Calculated properties

According to r2SCAN+rVV10, monoclinic RbAgYBr₅ (space group C2/c, monoclinic) has an effective mass of electrons at an angle of 11° to the normal of the ab plane of 0.50 m0, an electron effective mass along [010] of 0.79 m0 and an electron effective mass along a direction 11° from [100] of 1.2 m0. According to HSE06 hybrid DFT, monoclinic CsNa₂(CO₃)₂ (space group C2/m, monoclinic) has a computed single-spin-channel band gap of 6.86 eV. According to r2SCAN meta-GGA, orthorhombic Sc₄Ni₁₃C₄ (space group Cmmm, orthorhombic) has a reflectance at a wavelength of 450 nm of 49 %, a reflectance at a wavelength of 550 nm of 53 %, a reflectance at a wavelength of 633 nm of 56 % and a reflectance at a wavelength of 650 nm of 56 %. At the r2SCAN meta-GGA level, monoclinic Sr₂AcSbO₆ (space group P2₁/c, monoclinic) shows a formation energy relative to the convex hull of 15 meV per atom, a cohesive energy (E_coh) of 5.48 eV per atom, a D_calc of 6.59 g cm⁻³ and an E_form (SOC) of -2.802 eV per atom. According to r2SCAN meta-GGA, orthorhombic CaIrInSn (space group Cmc2₁, orthorhombic) has an average atomic basin volume of calcium from Bader analysis of 14.0 Å^3, an average atomic basin volume of iridium from Bader analysis of 27.1 Å^3, an average atomic basin volume of indium from Bader analysis of 23.1 Å^3 and an average atomic basin volume of tin from Bader analysis of 25.0 Å^3. According to r2SCAN+rVV10, monoclinic BaSrCaWO₆ (space group Cm, monoclinic) has a formation energy of -3.12 eV per atom. According to r2SCAN meta-GGA, cubic Ba₃Ir₄Ge₄ (space group I4̄3m, cubic) has a shortest Ir–Ge bond length of 2.49 Å and a shortest Ba–Ge bond length of 3.22 Å. According to r2SCAN+U, rhombohedral Ba₂Cu₃RhF₁₂ (space group R3̄m, rhombohedral) has a shortest Cu–F bond length of 1.93 Å, a shortest Rh–F bond length of 1.97 Å and a shortest Ba–F bond length of 2.74 Å.